{"formula": "orthorhombic Ag₅Mg₇Y", "sg": "No. 44", "xc": "r2SCAN", "E_form [eV per atom]": -0.2}
{"formula": "antiferroelectric orthorhombic NaNbO₃", "sg": "No. 57", "xc": "rev-vdW-DF2", "E_form [eV per atom]": -2.7, "experimental value": "formation enthalpy -1325 kJ/mol (rhombic, 298 K)"}
{"formula": "monoclinic GaLa₂Rh₂", "sg": "No. 15", "xc": "r2SCAN", "E_form [eV per atom]": -0.9}
{"formula": "cubic AsCa₃LaSe₃", "sg": "No. 217", "xc": "r²SCAN+rVV10", "E_form [eV per atom]": -2.2}
{"formula": "tetragonal C₃Mo₂Ti", "sg": "No. 139", "xc": "PBEsol", "E_form [eV per atom]": -0.3}
{"formula": "triclinic Cd₅PbS₄Te₂", "sg": "No. 1", "xc": "PBEsol", "E_form [eV per atom]": -0.5}
{"formula": "trigonal Mo₂S₈Zr", "sg": "No. 164", "xc": "r2SCAN", "remark": "doubtful: it includes the strain energy of another functional's geometry", "E_form [eV per atom]": -0.6}
{"formula": "monoclinic AgHgPSe₄", "sg": "No. 7", "xc": "PBEsol", "E_form [eV per atom]": -0.1}